IrLiO3 in Pmma, orthorhombic / r2SCAN meta-GGA / unit cell volume 103.0 Å³ / number of formula units Z 2 / volume per atom 10.30 Å³
Al8Ga4PtCoLa2 in I4/mmm, tetragonal / r²SCAN+rVV10 / unit cell volume 583.9 Å³ / number of formula units Z 2
BaPt3O6 in Cmmm / MACE-MPA-0 (machine-learned potential) / unit cell volume (20 atoms) 267.7 Å³ / volume per atom 13.38 Å³
MgRh5 in Cmmm, orthorhombic / r2SCAN meta-GGA / unit cell volume 168.9 Å³ / number of formula units Z 2
ZnAg2Sr3 in P2/m, monoclinic / r²SCAN+D3(BJ) / unit cell volume 171.8 Å³ / number of formula units Z 1
SnCdRb2Br6 in R3, rhombohedral / DFT (PBEsol) / unit cell volume (hexagonal axes, 30 atoms) 1027 Å³ / volume per atom 34.24 Å³
Zr4CN3 in Cmmm, orthorhombic / SevenNet-0 (machine-learned potential) / unit cell volume 200.2 Å³ / number of formula units Z 2
IrCu2Na2O6 in C2/m, monoclinic / r2SCAN meta-GGA / unit cell volume (Z = 2) 260.7 Å³
NbMoAgAl5 in Pmm2 / r²SCAN+SOC / unit cell volume 125.0 Å³ / number of formula units Z 1
IrRe in P-6m2, hexagonal / r2SCAN meta-GGA / unit cell volume 28.66 Å³ / number of atoms in the cell 2
AlGa3AsSb2P in Pm, monoclinic / r²SCAN+SOC / unit cell volume (8 atoms) 199.8 Å³
GaAuMgSr in R3m, rhombohedral / HSE06 hybrid DFT / unit cell volume (hexagonal axes) 312.4 Å³ / number of formula units Z 3
Sn3ZrS8 in C2/m, monoclinic / rev-vdW-DF2 / unit cell volume 554.0 Å³ / number of atoms in the cell 24
CrB-type niobium monoboride / r2SCAN meta-GGA / unit cell volume 91.36 Å³ / number of atoms in the cell 8
LuTiGa in P4/nmm / MACE-MPA-0 (machine-learned potential) (remark: doubtful: it relaxed to a cell whose proportions differ from the given one's by over 8%) / unit cell volume 123.9 Å³ / number of atoms in the cell 6
L12-ordered IrMn3 / r2SCAN meta-GGA / unit cell volume 55.60 Å³ / number of atoms in the cell 4
Zr2HfGeSi2N8 in Cm / MACE-MPA-0 (machine-learned potential) / unit cell volume (Z = 2) 336.0 Å³ / volume per atom 12.00 Å³
Sb2AsO8P in Pm, monoclinic / r2SCAN meta-GGA / unit cell volume (Z = 1) 175.8 Å³
TaY2S5 in P-1, triclinic / r²SCAN+rVV10 / unit cell volume 694.7 Å³ / number of atoms in the cell 32 / volume per atom 21.71 Å³
GaZnON in Pmn21, orthorhombic / HSE06 hybrid DFT / unit cell volume (Z = 2) 93.12 Å³ / volume per atom 11.64 Å³
Zn3Be2SSe4 in Imm2, orthorhombic / r2SCAN meta-GGA / unit cell volume 395.9 Å³ / number of atoms in the cell 20 / volume per atom 19.79 Å³
AlY2ScO6 in C2/m, monoclinic / DFT-LDA / unit cell volume 217.4 Å³ / number of atoms in the cell 20
MnZn2PI3 in Pmmn, orthorhombic / r2SCAN meta-GGA / unit cell volume (14 atoms) 426.9 Å³
Ga5P2As2Sb in R3m, rhombohedral / DFT-LDA / unit cell volume (hexagonal axes) 667.9 Å³ / number of formula units Z 3
Ra3NaSbO6 in C2/c, monoclinic / r2SCAN meta-GGA / unit cell volume 826.8 Å³ / number of formula units Z 4 / volume per atom 18.79 Å³
GaInO3 in P2/m / MACE-MPA-0 (machine-learned potential) / unit cell volume (Z = 2) 184.9 Å³
PdSeS in Pca21, orthorhombic / PET-MAD-S 1.6 (machine-learned potential) / unit cell volume (Z = 4) 253.7 Å³
Zn4O3Se in I-42m, tetragonal / HSE06 hybrid DFT / unit cell volume (Z = 2) 227.4 Å³ / volume per atom 14.21 Å³
MgGa3O in Pm-3m / r²SCAN+rVV10 / unit cell volume 85.87 Å³ / number of formula units Z 1
C6H14O2S2 in P-1, triclinic / r²SCAN+rVV10 / unit cell volume (24 atoms) 212.6 Å³ / volume per atom 8.860 Å³
hcp Au in P63/mmc / DFT (PBEsol) / unit cell volume 34.04 Å³ / number of atoms in the cell 2
CrAg2S2F in P-3m1, trigonal / r2SCAN meta-GGA / unit cell volume (6 atoms) 98.46 Å³ / volume per atom 16.41 Å³